Within HSE, Al$_3$GaP$_2$Sb$_2$ [Amm2] is found to have a cell parameter a of 4.106 Å, a lattice constant b of 8.211 Å, a lattice parameter c of 11.65 Å, a calculated density of 3.856 g/cm^3, an average distance from each atom to its closest neighbor of 2.473 Å and a minimum distance from P to its nearest neighbors of 2.425 Å.